Calculated properties

| Formula | Symmetry | Theory | Result |
|---|---|---|---|
| C2H9BKN | P21/c | r2SCAN+rVV10 | hole mass parallel to the c-axis 3.8 m₀; hole mass along the b-axis 10 m₀ |
| Ba2VO(PO4)2 | C2/c | r2SCAN+U | m<sub>h</sub>* (2° from c) 7.7 m₀ |
| KCaPrCl<sub>6</sub> | P-31c, No. 163 | r2SCAN+rVV10 | m<sub>h</sub>* (ab plane) 13 m₀; hole mass parallel to the c-axis 1.7 m₀ |
| Al2 Br4 I4 Ti1 | #12 | r2SCAN+U+rVV10 | m<sub>h</sub>* (11° from a) 13 m₀; hole mass 11° off the ab-plane normal 31 m₀; hole mass along the b-axis 36 m₀ |
| Na2TlBiCl6 | R3 | r2SCAN+rVV10 | m<sub>h</sub>* (ab plane) 1.7 m₀; hole mass parallel to the c-axis 2.5 m₀ |
| ordered Ga<sub>1.5</sub>Al<sub>0.5</sub>O<sub>3</sub> | P-1, No. 2 | r2SCAN | effective mass of holes at 40° to the b-axis 2.7 m₀; hole mass 37° off the (010) normal 3.8 m₀; m<sub>h</sub>* (3° from a) 7.7 m₀ |
| (NH<sub>4</sub>)<sub>3</sub>Ta<sub>2</sub>(NH)<sub>3</sub>Cl<sub>7</sub> | Cmcm, No. 63 | r2SCAN+rVV10 | hole mass parallel to the c-axis 1.6 m₀; hole effective mass along a 8.7 m₀ |
| MnRe<sub>2</sub>O<sub>8</sub> | C2/m, No. 12 | r2SCAN+U+rVV10 | hole mass along the b-axis 2.1 m₀; hole effective mass along a direction 16° from [10−1] 8.4 m₀ |